DFT results

Fe3Ca2Ge2 (space group Pmma) was studied in GGA-PBE, where its volume of the unit cell equals 264.3 Å³ and its number of atoms in the cell equals 14.

Ti2HfO6 (space group P4_2/mnm) was studied in r²SCAN, where its volume of the unit cell equals 199.6 Å³ and its number of atoms in the cell equals 18.

Sc2YCs3Se6 (space group C2/m) was studied in r2SCAN+rVV10, where its volume of the unit cell (24 atoms) equals 715.2 Å³.

Ti2SiGe3 (space group C2) was studied in MACE-MPA-0 (machine-learned potential), where its volume of the unit cell (12 atoms) equals 186.5 Å³.

ZnAl4As4Se (space group R3m) was studied in GGA-PBEsol, where its volume of the unit cell (hexagonal axes) equals 682.8 Å³ and its number of atoms in the cell equals 30.

Ti2Zn3Si (space group P-1) was studied in r²SCAN, where its volume of the unit cell equals 1061 Å³ and its number of formula units Z equals 12.

Within r2SCANh, Sn5Al12CdO24 (space group Pm) is found to have a volume of the unit cell (Z = 1) of 580.4 Å³.

Within PBE+U, melilite-type V2CoK2O7 is found to have a volume of the unit cell of 420.7 Å³, a number of formula units Z of 2 and a volume per atom of 17.53 Å³.

Within WC, Sn2Cd2STe3 (space group P4/mmm) is found to have a volume of the unit cell of 220.4 Å³, a number of formula units Z of 1 and a volume per atom of 27.56 Å³.

SnCuZr (space group P6_3/mmc) was studied in rSCAN, where its volume of the unit cell equals 111.6 Å³ and its number of atoms in the cell equals 6.

Li (space group Im-3m) was studied in PBEsol+SOC, where its volume of the unit cell equals 40.92 Å³ and its number of atoms in the cell equals 2.

Within r²SCAN, RhIr2ScB2 (space group Cmmm) is found to have a volume of the unit cell of 153.1 Å³ and a number of atoms in the cell of 12.

Within r²SCAN, MgCaBa3 (space group Cmcm) is found to have a volume of the unit cell of 1037 Å³, a number of atoms in the cell of 20 and a volume per atom of 51.83 Å³.

Within r²SCAN, SnBeK2Sb2 (space group P-6m2) is found to have a volume of the unit cell of 384.6 Å³ and a number of atoms in the cell of 12.

Within optB88-vdW, LiCuZnSnS2Se2 (space group P1) is found to have a volume of the unit cell (8 atoms) of 182.3 Å³ and a volume per atom of 22.78 Å³.

Sn2Pd2NbSc (space group Pmn2_1) was studied in r²SCAN, where its volume of the unit cell equals 247.6 Å³ and its number of formula units Z equals 2.

LaAgZn2 (space group F-43m) was studied in MS-B86bl, where its volume of the unit cell (Z = 4) equals 335.8 Å³ and its volume per atom equals 20.99 Å³.

A-site-ordered perovskite Fe4Cu3CaO12 (space group Im-3) was studied in r2SCANh, where its volume of the unit cell equals 379.2 Å³ and its number of formula units Z equals 2.

Zn2AgCu3Si2S8 (space group P1) was studied in PET-OMat-S+D3(BJ) (machine-learned potential), where its volume of the unit cell (16 atoms) equals 292.5 Å³.

kieserite-type MgH2SeO5 was studied in GGA-PBE, where its volume of the unit cell equals 405.0 Å³, its number of formula units Z equals 4 and its volume per atom equals 11.25 Å³.

molybdenum diboride (space group P6_3/mmc) was studied in GGA-PBEsol, where its volume of the unit cell (Z = 4) equals 108.0 Å³.

TaLuN2O (space group Fmm2) was studied in SCAN, where its volume of the unit cell equals 488.4 Å³, its number of atoms in the cell equals 40 and its volume per atom equals 12.21 Å³.

IrNiNaO4 (space group Imma) was studied in r2SCAN+U, where its volume of the unit cell (28 atoms) equals 334.3 Å³.

ZnB2CSi (space group Pmn2_1) was studied in PET-OMat-S (machine-learned potential) (remark: doubtful: it relaxed to a cell whose proportions differ from the given one's by over 8%), where its volume of the unit cell equals 128.4 Å³ and its number of atoms in the cell equals 10.

Within PET-OMat-S (machine-learned potential), chromium(II) pyrophosphate (space group P2_1/c) is found to have a volume of the unit cell of 266.3 Å³ and a number of atoms in the cell of 22.

Na2CN2 (space group C2/m) was studied in r²SCAN, where its volume of the unit cell equals 126.9 Å³, its number of atoms in the cell equals 10 and its volume per atom equals 12.69 Å³.

Na2CdSnS4 (space group I-4) was studied in vdW-DF3-opt1, where its volume of the unit cell equals 413.3 Å³ and its number of atoms in the cell equals 16.

Al4GaIr (space group I4_1/amd) was studied in r²SCAN, where its volume of the unit cell (Z = 4) equals 419.0 Å³.

Within HSE, zinc monosulfide (space group P3m1) is found to have a volume of the unit cell (Z = 8) of 319.5 Å³.

Within r²SCAN, Fe2BaNaO6 (space group P4/mmm) is found to have a volume of the unit cell of 111.9 Å³, a number of formula units Z of 1 and a volume per atom of 11.19 Å³.

Al3YN4 (space group Pm) was studied in MACE-MPA-0 (machine-learned potential), where its volume of the unit cell equals 99.44 Å³ and its number of formula units Z equals 1.

Within PET-MAD-S 1.6 (machine-learned potential), HfTi3CP3 (space group R3m) is found to have a volume of the unit cell (hexagonal axes) of 350.7 Å³ and a number of formula units Z of 3.